Calculated properties

compound  symmetry  method  result
Au₂RhBa₆S  R3  r²SCAN  unit cell volume (hexagonal axes) 1237 Å³; number of atoms in the cell 30
Ag₃SrAs₂  C2/m  r2SCAN+rVV10  unit cell volume (Z = 2) 254.4 Å³
Pb₃S₂Se  P-3m1  GGA-PBE  unit cell volume (Z = 1) 171.3 Å³
LaCuSi  P63/mmc  r²SCAN  unit cell volume (Z = 2) 129.1 Å³
Al₂InCu₃  P4/mmm  HSE  unit cell volume 88.86 Å³; number of atoms in the cell 6; volume per atom 14.81 Å³
TiHfN₂  P4/mmm  GGA-PBE  unit cell volume 42.91 Å³; number of formula units Z 1
NiCoO₃  R-3  GGA-PBEsol  unit cell volume (hexagonal axes, 30 atoms) 257.5 Å³; volume per atom 8.585 Å³
Cs3SrTlSn3  Cmc21  r²SCAN  unit cell volume (Z = 4) 1506 Å³
Zr2Sn  P63/mmc  GGA-PBEsol  unit cell volume (Z = 2) 128.4 Å³; volume per atom 21.40 Å³
Sr3Pd2Cu3  Cmcm  r²SCAN  unit cell volume (32 atoms) 769.0 Å³
TiSi2-type Al₂Ru  -  LDA  unit cell volume (Z = 8) 322.2 Å³; volume per atom 13.43 Å³
BiAuKCs  Ama2  PET-OMAD-S (machine-learned potential)  unit cell volume (16 atoms) 615.0 Å³; volume per atom 38.44 Å³